First-principles data

crystal	space group	functional	density of states at the Fermi energy [per eV per atom]
GaPt₅Fe₂	Pbam	r2SCAN meta-GGA	0.45
VTiB₄	P6/mmm	r2SCAN meta-GGA	0.31
Sn₂Al₃PtSc₃	P6̄2m	r2SCAN meta-GGA	0.53
Ir₆RuV₃	P2₁/m	r2SCAN meta-GGA	0.55
Co4Al	I4/m	r2SCAN meta-GGA	0.63
InAuSb	P3m1	r2SCAN+rVV10	0.50
Sc3HfZr4	Pmn21	r2SCAN meta-GGA	1.07
HfIn2	Cmcm	r2SCAN meta-GGA	0.58
Cr₁₉S₃₀	P1̄	r2SCAN meta-GGA	0.28
La₃SiN	Pnma	r2SCAN+rVV10	0.83
SnGa₄	I4/mmm	r2SCAN meta-GGA	0.36
CrNiSe₄	P2/m	r2SCAN+rVV10	0.39